Computed values

PdGeSeS$_2$ (space group C2/m, monoclinic) (600 K) was studied in r2SCAN+rVV10, where its 3rd-order/2nd-order force ratio in percent for thermal displacements with classical statistics equals 24, its percentage share of four-phonon interactions in the scattering of heat-conducting phonons equals 19 and its coherence contribution to lattice thermal conductivity in percent equals 2.

Within r2SCAN meta-GGA, an AlBa gate electrode on Al$_2$O$_3$ (remark: a learned potential made the glass; this method failed a lab check: effective work function on HfO₂) is found to have an effective work function (EWF) of 3.27 eV.

In$_2$Ti$_5$N$_3$ (space group R-3m, rhombohedral) was studied in r2SCAN meta-GGA, where its high-energy cut-off of the phonon spectrum equals 72 meV.

MnNi$_3$Al$_2$ (space group P-3m1, trigonal) was studied in r2SCAN meta-GGA, where its ε$_2$^inter(0.5 eV) equals 81, its ε$_2$^inter(0.75 eV) equals 62, its ε$_2$^inter(1 eV) equals 30, its ε$_2$^inter(1.25 eV) equals 24, its ε$_2$^inter(1.5 eV) equals 16 and its ε$_2$^inter(2 eV) equals 17.

The (101) surface of Pt4AgCu5 (space group P4/mmm) (8.1 Å film) was studied in optPBE-vdW, where its density of states N(E) averaged over approximately E$_F$ ± 0.2 eV equals 0.788 states/eV per atom.

NaTaF$_6$ (space group Fm-3m, cubic) was studied in MS-B86bl (remark: doubtful), where its hole effective mass m$_h$* harmonically averaged over directions equals 6.848 m_e.

ScCuAu$_2$ (space group Pmmn, orthorhombic) was studied in r2SCAN meta-GGA, where its N(E$_F$) equals 0.42 per eV per atom.

Within r2SCAN's bands fitted to HSE06's (with spin-orbit coupling), HfSnO4 (space group P2/c) (temperature: 600, bands: hse06, carriers: electrons, doping: 19) is found to have a band gap used in the calculation (HSE06 with spin-orbit coupling) of 5.26 eV.

Within r2SCAN+D4, CuGaAlO$_3$(OH) (space group Pmn2$_1$, orthorhombic) is found to have a V/N of 9.3 Å^3/atom.

LaY2In (space group I-4m2) was studied in r2SCAN meta-GGA, where its total magnon bandwidth W$_{mag}$ equals 446 meV and its exchange constant A equals 2.3 pJ/m.

amorphous Ti$_{0.48}$Ta$_{0.25}$Hf$_{0.07}$Te$_{0.2}$O$_x$ was studied in r2SCAN+rVV10 (remark: a learned potential made the glass), where its mean Born effective charge of hafnium equals 5.45 e, its mean Born effective charge of oxygen equals -2.46 e, its mean Born effective charge of tantalum equals 6.39 e, its mean Born effective charge of tellurium equals 4.31 e and its mean Born effective charge of titanium equals 5.00 e.

Within r2SCAN meta-GGA, Ca$_2$TeO$_5$ (space group C2/c, monoclinic) is found to have a bulk modulus K of 110 GPa.

Within r2SCAN meta-GGA, Ru$_2$ZrAl (space group P4/mmm, tetragonal) is found to have a small-sphere absorption in water over the 400–700 nm range of 9.1 μm²/μm³ and a small-sphere absorption in water over the 700–1350 nm range of 7.9 μm²/μm³.

Within r2SCAN+rVV10, RbLaO$_2$(10-14) on PdS$_2$(001) is found to have a work of separation W$_{sep}$ of 0.44 J/m², a shortest interfacial contact distance of 2.89 Å and a dipole-induced potential shift at the interface of -1.14 eV.

Within r2SCAN meta-GGA, Sc$_7$As$_3$ (space group P6$_3$mc, hexagonal) is found to have a ρλ along the worst axis of 119 ×10⁻¹⁶ Ω m² and a spin polarization of the current of -6 %.

GeBr2 (space group R-3m) was studied in Meep, on r2SCAN+D4 with the gap of HSE06, where its wire-grid PER at 248 nm equals 44.8 dB and its transmission of the wire grid at 248 nm equals 35 %.